DFT results

| Formula | Space group | Functional | Result |
|---|---|---|---|
| Hf2CuN | Cmcm | r2SCAN | formation energy relative to the convex hull 44 meV per atom; crystal binding energy relative to isolated atoms 6.40 eV atom⁻¹; DOS at EF 0.35 per eV per atom; band-structure Sommerfeld coefficient γ_band 3.28 mJ/(mol K²); ρ_calc 12.55 g/cm³; formation energy per atom including spin-orbit coupling -1.045 eV atom⁻¹ |
| Mg4ZrAg5 | P4/mmm | r2SCAN | formation energy relative to the convex hull 22 meV per atom; crystal binding energy relative to isolated atoms 2.86 eV atom⁻¹; DOS at EF 0.37 per eV per atom; band-structure Sommerfeld coefficient γ_band 8.7 mJ/(mol K²); ρ_calc 6.56 g/cm³ |
| MgHfPd2Cu2Al2 | P-4m2 | r2SCAN | formation energy relative to the convex hull 81 meV per atom; crystal binding energy relative to isolated atoms 4.44 eV atom⁻¹; DOS at EF 0.38 per eV per atom; band-structure Sommerfeld coefficient γ_band 7.20 mJ/(mol K²); ρ_calc 8.20 g/cm³; formation energy per atom including spin-orbit coupling -0.530 eV atom⁻¹ |
| Ag2Au3 | P4/m | r2SCAN | formation energy relative to the convex hull 0.0 meV per atom; crystal binding energy relative to isolated atoms 3.27 eV atom⁻¹; DOS at EF 0.25 per eV per atom; band-structure Sommerfeld coefficient γ_band 3.00 mJ/(mol K²); ρ_calc 15.41 g/cm³; formation energy per atom including spin-orbit coupling -0.069 eV atom⁻¹ |
| Mg3ZnGa | C2/m | r2SCAN | formation energy relative to the convex hull 58 meV per atom; crystal binding energy relative to isolated atoms 1.98 eV atom⁻¹; DOS at EF 0.30 per eV per atom; band-structure Sommerfeld coefficient γ_band 3.55 mJ/(mol K²); ρ_calc 3.53 g/cm³ |
| LaFeCoP2 | I-4m2 | r2SCAN | formation energy relative to the convex hull 36 meV per atom; crystal binding energy relative to isolated atoms 4.97 eV atom⁻¹; DOS at EF 0.45 per eV per atom; band-structure Sommerfeld coefficient γ_band 5.30 mJ/(mol K²); ρ_calc 6.63 g/cm³ |
| Ba3Au3Ga2 | Cmcm | r2SCAN | formation energy relative to the convex hull 83 meV per atom; crystal binding energy relative to isolated atoms 3.42 eV atom⁻¹; DOS at EF 0.61 per eV per atom; band-structure Sommerfeld coefficient γ_band 11.44 mJ/(mol K²); ρ_calc 8.18 g/cm³; formation energy per atom including spin-orbit coupling -0.675 eV atom⁻¹ |
| Sr5Si3 | I4/mcm | r2SCAN | formation energy relative to the convex hull 1 meV per atom; crystal binding energy relative to isolated atoms 3.36 eV atom⁻¹; DOS at EF 0.30 per eV per atom; band-structure Sommerfeld coefficient γ_band 5.60 mJ/(mol K²); ρ_calc 3.36 g/cm³ |